First-principles data

NiZnLa₂O₆ (C2/m, No. 12) / r2SCAN+U / energy above hull (E_hull) 2 meV atom⁻¹ / ρ_calc 7.19 g cm⁻³